Within r²SCAN, the (110) surface of half-Heusler TiCoSb in F-43m is found to have an adsorption energy of whole H2 in r2SCAN of -0.51 eV.